First-principles data

| compound | space group | theory | result |
|---|---|---|---|
| LaCuMnSe3 | P21/m | r2SCAN meta-GGA | elastic constant (C44) 28.7 GPa; elastic constant (C55) 28.8 GPa; elastic constant (C66) 33.5 GPa; elastic constant (C15) -9.9 GPa; elastic constant (C25) -3.6 GPa; elastic constant (C35) -6.8 GPa |
| K2H7P3O9 | P-1 | r2SCAN meta-GGA | elastic constant (C24) -1.2 GPa; elastic constant (C25) -4.6 GPa; elastic constant (C26) 2.8 GPa; elastic constant (C34) -0.5 GPa; elastic constant (C35) -4.9 GPa; elastic constant (C36) 1.0 GPa |
| H2SeO3 | P2_12_12_1 | r2SCAN+rVV10 | elastic constant (C11) 80.8 GPa; elastic constant (C12) 16.1 GPa; elastic constant (C13) 7.3 GPa; elastic constant (C22) 26.8 GPa; elastic constant (C23) 15.0 GPa; elastic constant (C33) 41.2 GPa |
| calcium uranate | R-3m | r2SCAN meta-GGA | elastic constant (C11) 244 GPa; elastic constant (C12) 139 GPa; elastic constant (C13) 100 GPa; elastic constant (C33) 228 GPa; elastic constant (C44) 90.8 GPa; elastic constant (C14) 22.2 GPa |
| Mn3ZnO10 | P1 | r2SCAN+U+rVV10 | elastic constant (C45) 0.0 GPa |
| Mn2Sc2Ge2C | C2/m | r2SCAN meta-GGA | elastic constant (C46) 3.6 GPa |
| Cr6CaGe6 | Amm2 | r2SCAN meta-GGA | elastic constant (C11) 251 GPa; elastic constant (C12) 36.0 GPa; elastic constant (C13) 48.8 GPa; elastic constant (C22) 155 GPa; elastic constant (C23) 25.9 GPa; elastic constant (C33) 160 GPa |
| InPtY4 | F-43m | r2SCAN meta-GGA | elastic constant (C11) 104 GPa; elastic constant (C12) 47.5 GPa; elastic constant (C44) 29.2 GPa |